{"compound": "monoclinic Mo2As3", "space_group": "C2/m", "method": "r2SCAN", "cell volume (Z = 4) [Å³]": 348.8, "volume per atom [Å³]": 17.44}
{"compound": "Ti2Pt2GeSi", "space_group": "R3m", "method": "PBEsol", "cell volume (hexagonal axes, 18 atoms) [Å³]": 304.9, "volume per atom [Å³]": 16.94}